Computed values

r2SCAN+rVV10 gives SrMg5Sb4 [P-3m1] a computed E_g of 0.79 eV. DFT-HSE06 predicts that Mn3K2Te4 [Ibam] has a computed E_g of 2.63 eV. r2SCAN+SOC predicts that ZnIr3Ru2(110) [P4/mmm] (film thickness 3.8 Å) has a computed E_g of 0.00 eV. DFT-PBEsol gives MnSc2TeO8 [Cmmm] (ferromagnetic configuration) (remark: doubtful: two programs disagree under PBEsol) a computed E_g of 0.42 eV. DFT-PBEsol predicts that Ni2Y2CGe2 [C2/m] (at a pressure of 16 GPa) has a computed E_g of 0.00 eV. DFT-HSE06 predicts that ScAg2BO4 [I-4] has a computed E_g of 2.38 eV. DFT-HSE06 gives CdK2Si [Cmcm] a computed E_g of 0.42 eV. DFT-r2SCAN gives La3Pd8Ag [R3m] a computed E_g of 0.00 eV. HISS predicts that Ni4Cu3Zn [I4/mmm] has a computed E_g of 0.00 eV. DFT-HSE06 predicts that CaMnP2 [Pnma] has a computed E_g of 0.00 eV. M06-SX predicts that Zr4AgCu [P4/mmm] has a computed E_g of 0.00 eV. DFT-HSE06 gives Zn2HgCdS4 [R3m] (uniaxial strain ε = -3% along [11-20]) a computed E_g of 1.56 eV. DFT-r2SCAN gives RhSr2Si [Amm2] a computed E_g of 0.00 eV. r2SCAN+rVV10 gives CeCaLi2Br8 [P-1] a computed E_g of 1.12 eV. DFT-r2SCAN predicts that Al2Sc6C [Fm-3m] has a computed E_g of 0.00 eV. DFT-HSE06 predicts that CsEuTaS4 [P21/m] has a computed E_g of 2.15 eV.